DFT results

Compound; Symmetry; Method; Result
orthorhombic CGe3Pb2Ta2; Pmm2; DFT-r2SCAN; "unit cell volume (8 atoms) 198.0 Å³; volume per atom 24.76 Å³"
monoclinic Ga2GeO5; C2/m; DFT-r2SCAN; "unit cell volume 370.6 Å³; number of atoms in the cell 32; volume per atom 11.58 Å³"
tetragonal Co2Ga3HfNi2; P-4m2; MACE-MPA-0 (machine-learned potential); "unit cell volume 104.3 Å³; number of formula units Z 1"
rhombohedral B2NP; R3m; PET-OMAD-S (machine-learned potential); "unit cell volume (hexagonal axes) 104.1 Å³; number of formula units Z 3"
monoclinic CrZn13; C2/m; SevenNet-l3i5 (machine-learned potential); "unit cell volume 417.7 Å³; number of atoms in the cell 28"
rhombohedral B2FeO6Sn; R-3; r2SCAN+U; "unit cell volume (hexagonal axes) 296.1 Å³; number of formula units Z 3; volume per atom 9.870 Å³"
rhombohedral In3Te4; R-3m; rVV10; unit cell volume (hexagonal axes, 21 atoms) 681.1 Å³
tetragonal Cs2IKO; P4/mmm; r2SCAN+D4; "unit cell volume 185.7 Å³; number of atoms in the cell 5"
orthorhombic CSi; Imm2; DFT-r2SCAN; "unit cell volume 90.26 Å³; number of atoms in the cell 8"
BaInSn4; F-43m; DFT-r2SCAN; unit cell volume (24 atoms) 731.5 Å³
P4SeS5; P1; HSE06+D3; "unit cell volume 490.2 Å³; number of formula units Z 2"
trigonal Br9K3LiMn2; P-3m1; r2SCAN+U+rVV10; "unit cell volume 428.2 Å³; number of formula units Z 1"
tetragonal As2Ni4Ti; P4_2/mnm; MACE-MPA-0 (machine-learned potential); "unit cell volume 183.5 Å³; number of atoms in the cell 14"
ZnGeO3; Pnma; DFT-PBEsol; unit cell volume (Z = 4) 187.0 Å³
orthorhombic ordered Mg1.5Cd0.5InBi; Fmmm; SevenNet-0 (machine-learned potential); "unit cell volume 835.6 Å³; number of atoms in the cell 32"
CaInP; P3m1; DFT-PBEsol; unit cell volume (Z = 1) 75.27 Å³
monoclinic GeS3SeZn2; Cm; DFT-PBEsol; "unit cell volume 300.0 Å³; number of formula units Z 2"
triclinic As2BaCaO7; P-1; r2SCAN+rVV10; "unit cell volume 324.5 Å³; number of formula units Z 2"
tetragonal LiRbS; P4_2/mmc; DFT-HSE06; "unit cell volume (Z = 2) 181.9 Å³; volume per atom 30.32 Å³"
cubic Sb4Te3Y; Pm-3m; DFT-PBE; "unit cell volume (8 atoms) 251.7 Å³; volume per atom 31.46 Å³"
ZrCuSiAs-type AsLaMnO; -; DFT-r2SCAN; "unit cell volume (8 atoms) 153.9 Å³; volume per atom 19.24 Å³"
cubic GeO8Zr3; P-43m; SCAN; "unit cell volume (12 atoms) 129.8 Å³; volume per atom 10.82 Å³"
MnFe4Al; P-1; DFT-r2SCAN; "unit cell volume (12 atoms) 149.4 Å³; volume per atom 12.45 Å³"
tetragonal AsBa2Cu2F2Sb; P4mm; DFT-r2SCAN; unit cell volume (8 atoms) 175.1 Å³